First-principles data

Q: What does r2SCAN + spin-orbit coupling give for CsInThCl6 (P-31c)?
A: The valence-band spin splitting Δ$_{v}$ is 0.00 meV, the VB spin-splitting coefficient α is 0.00 eV Å, the spin splitting of the conduction band is 0.00 meV and the conduction-band spin-splitting coefficient α is 0.00 eV Å.

Q: What does r2SCAN + spin-orbit coupling give for RbAuGa$_{2}$Br$_{8}$ (P-3)?
A: The valence-band spin splitting Δ$_{v}$ is 0.00 meV, the VB spin-splitting coefficient α is 0.00 eV Å, the spin splitting of the conduction band is 0.00 meV and the conduction-band spin-splitting coefficient α is 0.00 eV Å.